Calculations on the (010) surface of Sr2HfS4 (Pbam) (ending in Sr over S, from the bulk band edges) with HSE06 hybrid DFT yield an E_vac − E_VBM of 5.45 eV.
With r2SCAN meta-GGA, we obtain for ZrRe2 (P63/mmc) a high-energy cut-off of the phonon spectrum of 30 meV.
With r2SCAN meta-GGA, we obtain for the (0001) surface of LiAu2 (R-3m) a surface energy γ of 0.54 J/m^2.
Calculations on Ni2Ga intermetallic (P6_3/mmc) with r2SCAN meta-GGA yield a N_3d(E_F) of Ni in states/(eV·Ni atom) of 0.44, a N_4s(E_F) of Ga in states/(eV·Ga atom) of 0.025 and a N_4p(E_F) of Ga in states/(eV·Ga atom) of 0.19.
With r2SCAN+U and HSE06, we obtain for sodium manganese oxide (Na6MnO4) (P6_3mc) (remark: signs depend on the cell's orientation) a piezoelectric charge coefficient d15 of 5.6 pC/N, a piezoelectric charge coefficient d31 of 1.8 pC/N and a piezoelectric charge coefficient d33 of -4.0 pC/N.
Calculations on hafnium oxide (Hf5O2) (C2/c) with r2SCAN meta-GGA yield a mass density of 13.42 g/cm³, a signed distance to the hull of all other phases (positive above) of 24 meV/atom, a cohesive energy per atom of 7.00 eV/atom and a density of states at the Fermi level of 0.26 per eV per atom.
Calculations on cesium sodium iridium oxide (Cs3NaIrO6) (R-3c) with r2SCAN meta-GGA yield an Ir–O nearest-neighbor distance of 1.88 angstrom, a Na–O nearest-neighbor distance of 2.43 angstrom and a Cs–O nearest-neighbor distance of 2.96 angstrom.
Calculations on the (11-20) surface of Mg3Ag4Ga intermetallic (R-3m) with r2SCAN meta-GGA yield a work function of 4.23 eV.
Calculations on CrB2 (P63/mmc) with r2SCAN with spin–orbit coupling yield a MAE of 0.0007 meV per magnetic atom.
Calculations on lead zirconium oxide (PbZrO4) (P-42_1m) with HSE06 hybrid DFT yield a calculated smallest direct gap of 2.52 eV.
With r2SCAN+rVV10, we obtain for a MoP2(010) [Cmc2_1]/CaS(100) [Fm-3m] stack a smallest cross-interface atomic separation of 2.20 angstrom and an interface dipole of 1.27 eV.
With r2SCAN+D3(BJ), we obtain for I on the S site (IS) (site 1 of 3) in orthorhombic Cu2ZnGeS4 (1 in 16) a total spin moment m_s of the cell of 0.987 μ_B and a largest on-site spin moment of 0.177 μ_B.